DFT results

Q: What does r²SCAN+rVV10 give for tetragonal ZrSiS(001) on an orthorhombic Sr2GeSe4(100) substrate?
A: The shortest distance across the interface is 3.02 Å and the interface dipole is 0.62 eV.

Q: What does r²SCAN+rVV10 give for F-43m GaP(100) on Pna21 BiInO3(100)?
A: The shortest distance across the interface is 1.63 Å.

Q: What does r²SCAN+rVV10 give for cubic Ag(110) on a tetragonal CdAs2(110) substrate?
A: The shortest distance across the interface is 2.64 Å and the interface dipole is 0.44 eV.

Task: estimate the r²SCAN+rVV10 result for cubic Ag(100) on a tetragonal Ca4As2O(001) substrate.
Answer: shortest distance across the interface 2.77 Å and interface dipole 1.81 eV

Task: estimate the r²SCAN+rVV10 result for TiSi2(010) (Cmcm) on a cubic MnS(100) substrate.
Answer: shortest distance across the interface 2.42 Å and interface dipole -0.43 eV

Task: estimate the r²SCAN+rVV10 result for orthorhombic Si2N2O(100) on a tetragonal RbAgO(101) substrate.
Answer: shortest distance across the interface 1.58 Å

Task: estimate the r²SCAN+rVV10 result for cubic Nb(110) on a cubic MgO(100) substrate, fit 2.
Answer: shortest distance across the interface 2.40 Å and interface dipole 2.46 eV

Task: estimate the r²SCAN+rVV10 result for R-3m PdCoO2(01-12) on P-4m2 InGaAs2(100) [zincblende (110)].
Answer: shortest distance across the interface 2.42 Å and interface dipole 0.489 eV